First-principles data

Q: What does r²SCAN give for Ni3Si (trinickel silicide) in Pm-3m?
A: The phonon energy at 50% accumulation of the 77 K electrical resistivity is 13 meV.

Q: What does r²SCAN give for BaAu2 in P6/mmm?
A: The phonon energy at 50% accumulation of the 77 K electrical resistivity is 5.4 meV.

Task: estimate the r²SCAN result for Hf (hafnium) in P6_3/mmc.
Answer: phonon energy at 50% accumulation of the 77 K electrical resistivity 11 meV

Task: estimate the r²SCAN result for Zr3AlC in Cmcm.
Answer: phonon energy at 50% accumulation of the 77 K electrical resistivity 16 meV

Q: What does r²SCAN give for SrPt2 in Fd-3m?
A: The phonon energy at 50% accumulation of the 77 K electrical resistivity is 10 meV.